DFT results

r²SCAN+U shifted to the HSE06 gap run on thallium zinc manganese fluoride (Tl₃Zn₂MnF₉) (P-3m1, #164) finished: optical absorption edge at 1 μm⁻¹ (direct transitions only) = 5.22 eV, calculated absorption edge offset above E_g = 0.60 eV, optical absorption edge at 10 μm⁻¹ (direct transitions only) = 5.64 eV, linear absorption coefficient (direct transitions, 589 nm) = 0.00 per μm, ideal solar cell efficiency for a 0.5 μm thick absorber with direct absorption only = 0.0 %
r²SCAN+U shifted to the HSE06 gap run on MgCrF5 (P212121) finished: optical absorption edge at 1 μm⁻¹ (direct transitions only) = 5.59 eV, calculated absorption edge offset above E_g = 0.24 eV, optical absorption edge at 10 μm⁻¹ (direct transitions only) = 8.00 eV, linear absorption coefficient (direct transitions, 589 nm) = 0.00 per μm, ideal solar cell efficiency for a 0.5 μm thick absorber with direct absorption only = 0.0 %
r²SCAN shifted to the HSE06 gap + spin-orbit coupling run on NaHAt (P-1, #2) finished: optical absorption edge at 1 μm⁻¹ (direct transitions only) = 3.42 eV, calculated absorption edge offset above E_g = 0.02 eV, optical absorption edge at 10 μm⁻¹ (direct transitions only) = 4.03 eV, linear absorption coefficient (direct transitions, 589 nm) = 0.00 per μm, ideal solar cell efficiency for a 0.5 μm thick absorber with direct absorption only = 1.6 %
r²SCAN+U shifted to the HSE06 gap run on francium nickel indium fluoride (FrNiInF₆) (Imma, #74) finished: optical absorption edge at 1 μm⁻¹ (direct transitions only) = 5.73 eV, calculated absorption edge offset above E_g = 1.00 eV, optical absorption edge at 10 μm⁻¹ (direct transitions only) = 7.46 eV, linear absorption coefficient (direct transitions, 589 nm) = 0.00 per μm, ideal solar cell efficiency for a 0.5 μm thick absorber with direct absorption only = 0.0 %
r²SCAN shifted to the HSE06 gap run on Tl₃TbAs₂O₆ (P-3m1, #164) (remark: 4f levels left out) finished: optical absorption edge at 1 μm⁻¹ (direct transitions only) = 3.60 eV, calculated absorption edge offset above E_g = 0.10 eV, optical absorption edge at 10 μm⁻¹ (direct transitions only) = 4.01 eV, linear absorption coefficient (direct transitions, 589 nm) = 0.00 per μm, ideal solar cell efficiency for a 0.5 μm thick absorber with direct absorption only = 0.9 %
r²SCAN+U shifted to the HSE06 gap run on lanthanum yttrium chromium oxide (LaY₃Cr₄O₁₂) (Pm, #6) finished: optical absorption edge at 1 μm⁻¹ (direct transitions only) = 4.64 eV, calculated absorption edge offset above E_g = 0.25 eV, optical absorption edge at 10 μm⁻¹ (direct transitions only) = 5.20 eV, linear absorption coefficient (direct transitions, 589 nm) = 0.00 per μm, ideal solar cell efficiency for a 0.5 μm thick absorber with direct absorption only = 0.0 %
r²SCAN+rVV10 shifted to the HSE06 gap run on Cs₃Cd₂Br₂Cl₅ (I4/mmm, #139) finished: optical absorption edge at 1 μm⁻¹ (direct transitions only) = 4.04 eV, calculated absorption edge offset above E_g = 0.44 eV, optical absorption edge at 10 μm⁻¹ (direct transitions only) = 5.70 eV, linear absorption coefficient (direct transitions, 589 nm) = 0.00 per μm, ideal solar cell efficiency for a 0.5 μm thick absorber with direct absorption only = 0.0 %
r²SCAN+rVV10 shifted to the HSE06 gap run on lithium barium scandium chloride (LiBaScCl₆) (P-31c, #163) finished: optical absorption edge at 1 μm⁻¹ (direct transitions only) = 5.76 eV, calculated absorption edge offset above E_g = 0.02 eV, optical absorption edge at 10 μm⁻¹ (direct transitions only) = 5.81 eV, linear absorption coefficient (direct transitions, 589 nm) = 0.00 per μm, ideal solar cell efficiency for a 0.5 μm thick absorber with direct absorption only = 0.0 %